Task: estimate the DFT-r2SCAN result for Pd3Y2Ge5 (#72).
Answer: plasma frequency 3.06 eV, rms Fermi velocity 4.52 ×10⁵ m/s, resistivity times mean free path 26.6 ×10⁻¹⁶ Ω m², lowest plasma frequency 2.35 eV, highest plasma frequency 3.37 eV and resistivity times mean free path along best axis 22.3 ×10⁻¹⁶ Ω m²

Task: estimate the DFT-r2SCAN result for Mo3N2 (#167).
Answer: plasma frequency 4.17 eV, rms Fermi velocity 3.47 ×10⁵ m/s, resistivity times mean free path 10.6 ×10⁻¹⁶ Ω m², lowest plasma frequency 3.69 eV, highest plasma frequency 4.39 eV and resistivity times mean free path along best axis 10.1 ×10⁻¹⁶ Ω m²

Q: What does DFT-r2SCAN give for Co2CsS2 (#139)?
A: The plasma frequency is 1.92 eV, the rms Fermi velocity is 2.58 ×10⁵ m/s, the resistivity times mean free path is 38.0 ×10⁻¹⁶ Ω m², the lowest plasma frequency is 0.26 eV, the highest plasma frequency is 2.35 eV and the resistivity times mean free path along best axis is 25.7 ×10⁻¹⁶ Ω m².

Task: estimate the r2SCAN+rVV10 result for K2Pu2VS6 (C2/m).
Answer: plasma frequency 0.24 eV, rms Fermi velocity 0.59 ×10⁵ m/s, resistivity times mean free path 606 ×10⁻¹⁶ Ω m², lowest plasma frequency 0.06 eV, highest plasma frequency 0.39 eV and resistivity times mean free path along best axis 239 ×10⁻¹⁶ Ω m²

Q: What does DFT-r2SCAN give for CaZn3 (Pnma)?
A: The plasma frequency is 4.54 eV, the rms Fermi velocity is 6.01 ×10⁵ m/s, the resistivity times mean free path is 15.5 ×10⁻¹⁶ Ω m², the lowest plasma frequency is 4.23 eV, the highest plasma frequency is 4.74 eV and the resistivity times mean free path along best axis is 14.3 ×10⁻¹⁶ Ω m².

Q: What does DFT-r2SCAN give for Au2CuMn (#123)?
A: The plasma frequency is 7.55 eV, the rms Fermi velocity is 10.5 ×10⁵ m/s, the resistivity times mean free path is 9.53 ×10⁻¹⁶ Ω m², the lowest plasma frequency is 7.42 eV, the highest plasma frequency is 7.80 eV and the resistivity times mean free path along best axis is 8.98 ×10⁻¹⁶ Ω m².

Q: What does DFT-r2SCAN give for Zn3MoZr4 (#123)?
A: The plasma frequency is 3.43 eV, the rms Fermi velocity is 3.73 ×10⁵ m/s, the resistivity times mean free path is 16.3 ×10⁻¹⁶ Ω m², the lowest plasma frequency is 2.64 eV, the highest plasma frequency is 3.77 eV and the resistivity times mean free path along best axis is 14.0 ×10⁻¹⁶ Ω m².

Q: What does DFT-r2SCAN give for AlGaZrMg (#47)?
A: The plasma frequency is 5.12 eV, the rms Fermi velocity is 8.38 ×10⁵ m/s, the resistivity times mean free path is 16.8 ×10⁻¹⁶ Ω m², the lowest plasma frequency is 4.84 eV, the highest plasma frequency is 5.37 eV and the resistivity times mean free path along best axis is 15.8 ×10⁻¹⁶ Ω m².

Task: estimate the DFT-r2SCAN result for Al4Au3Y2Si2 (#65).
Answer: plasma frequency 4.45 eV, rms Fermi velocity 7.15 ×10⁵ m/s, resistivity times mean free path 18.8 ×10⁻¹⁶ Ω m², lowest plasma frequency 3.04 eV, highest plasma frequency 5.27 eV and resistivity times mean free path along best axis 14.5 ×10⁻¹⁶ Ω m²

Task: estimate the r2SCAN+rVV10 result for Cr4GaCuTe8 (#216).
Answer: plasma frequency 0.87 eV, rms Fermi velocity 2.91 ×10⁵ m/s, resistivity times mean free path 221 ×10⁻¹⁶ Ω m² and spin polarisation of current -41 %

Task: estimate the DFT-r2SCAN result for AuPd3O6 (#65).
Answer: plasma frequency 2.20 eV, rms Fermi velocity 3.05 ×10⁵ m/s, resistivity times mean free path 32.6 ×10⁻¹⁶ Ω m², lowest plasma frequency 2.00 eV, highest plasma frequency 2.50 eV and resistivity times mean free path along best axis 26.7 ×10⁻¹⁶ Ω m²

Q: What does DFT-r2SCAN give for CsCl-type MnHg (Pm-3m)?
A: The plasma frequency is 5.89 eV, the rms Fermi velocity is 7.31 ×10⁵ m/s and the resistivity times mean free path is 11.0 ×10⁻¹⁶ Ω m².

Q: What does DFT-r2SCAN give for PtRhCa (#74)?
A: The plasma frequency is 4.58 eV, the rms Fermi velocity is 5.52 ×10⁵ m/s, the resistivity times mean free path is 14.0 ×10⁻¹⁶ Ω m², the lowest plasma frequency is 4.46 eV, the highest plasma frequency is 4.75 eV and the resistivity times mean free path along best axis is 13.5 ×10⁻¹⁶ Ω m².

Q: What does DFT-r2SCAN give for ZnIr2Zr (#123)?
A: The plasma frequency is 3.55 eV, the rms Fermi velocity is 4.24 ×10⁵ m/s, the resistivity times mean free path is 18.9 ×10⁻¹⁶ Ω m², the lowest plasma frequency is 1.02 eV, the highest plasma frequency is 4.29 eV and the resistivity times mean free path along best axis is 13.2 ×10⁻¹⁶ Ω m².

Task: estimate the DFT-r2SCAN result for AlScSi (#63).
Answer: plasma frequency 4.14 eV, rms Fermi velocity 6.07 ×10⁵ m/s, resistivity times mean free path 18.8 ×10⁻¹⁶ Ω m², lowest plasma frequency 3.22 eV, highest plasma frequency 4.75 eV and resistivity times mean free path along best axis 13.3 ×10⁻¹⁶ Ω m²

Task: estimate the DFT-r2SCAN result for Mo5TiSi2 (#115).
Answer: plasma frequency 4.52 eV, rms Fermi velocity 5.15 ×10⁵ m/s, resistivity times mean free path 12.7 ×10⁻¹⁶ Ω m², lowest plasma frequency 4.01 eV, highest plasma frequency 4.76 eV and resistivity times mean free path along best axis 11.6 ×10⁻¹⁶ Ω m²

Q: What does DFT-r2SCAN give for CuCoHfSc (#216)?
A: The plasma frequency is 4.59 eV, the rms Fermi velocity is 5.00 ×10⁵ m/s, the resistivity times mean free path is 12.1 ×10⁻¹⁶ Ω m² and the spin polarisation of current is 42 %.

Q: What does DFT-r2SCAN give for Ba3Sb2O7 (#139)?
A: The plasma frequency is 2.94 eV, the rms Fermi velocity is 6.13 ×10⁵ m/s, the resistivity times mean free path is 37.6 ×10⁻¹⁶ Ω m², the lowest plasma frequency is 0.14 eV, the highest plasma frequency is 3.60 eV and the resistivity times mean free path along best axis is 25.1 ×10⁻¹⁶ Ω m².

Q: What does DFT-r2SCAN give for Ca12MgZn6 (Im-3)?
A: The plasma frequency is 2.10 eV, the rms Fermi velocity is 2.52 ×10⁵ m/s and the resistivity times mean free path is 31.1 ×10⁻¹⁶ Ω m².

Task: estimate the DFT-r2SCAN result for IrRh3V12 (#47).
Answer: plasma frequency 3.64 eV, rms Fermi velocity 3.79 ×10⁵ m/s, resistivity times mean free path 14.7 ×10⁻¹⁶ Ω m², lowest plasma frequency 3.42 eV, highest plasma frequency 3.75 eV and resistivity times mean free path along best axis 13.9 ×10⁻¹⁶ Ω m²

Q: What does DFT-r2SCAN give for Rh2FeZr5 (#55)?
A: The plasma frequency is 2.18 eV, the rms Fermi velocity is 2.29 ×10⁵ m/s, the resistivity times mean free path is 26.1 ×10⁻¹⁶ Ω m², the lowest plasma frequency is 1.87 eV, the highest plasma frequency is 2.48 eV and the resistivity times mean free path along best axis is 21.2 ×10⁻¹⁶ Ω m².

Task: estimate the DFT-r2SCAN result for Al3NiZr2 (#166).
Answer: plasma frequency 1.98 eV, rms Fermi velocity 3.21 ×10⁵ m/s, resistivity times mean free path 42.9 ×10⁻¹⁶ Ω m², lowest plasma frequency 1.71 eV, highest plasma frequency 2.10 eV and resistivity times mean free path along best axis 38.7 ×10⁻¹⁶ Ω m²

Task: estimate the DFT-r2SCAN result for PtCoTi3 (#11).
Answer: plasma frequency 1.61 eV, rms Fermi velocity 1.55 ×10⁵ m/s, resistivity times mean free path 32.1 ×10⁻¹⁶ Ω m², lowest plasma frequency 1.43 eV, highest plasma frequency 1.76 eV and resistivity times mean free path along best axis 27.3 ×10⁻¹⁶ Ω m²

Task: estimate the DFT-r2SCAN result for AlCo3Fe5Nb3 (#156).
Answer: plasma frequency 1.77 eV, rms Fermi velocity 1.26 ×10⁵ m/s, resistivity times mean free path 21.9 ×10⁻¹⁶ Ω m², lowest plasma frequency 1.73 eV, highest plasma frequency 1.78 eV and resistivity times mean free path along best axis 21.4 ×10⁻¹⁶ Ω m²